| crystal | symmetry | functional | result |
|---|---|---|---|
| Mg₂TeI₂ | Ibam | DFT-r2SCAN | unit-cell volume 738.0 Å³; number of atoms in the cell 20 |
| Y2CoSe2F4 | P-1 | r²SCAN+rVV10 | unit cell volume 1175 Å³; number of atoms in the cell 72; volume per atom 16.32 Å³ |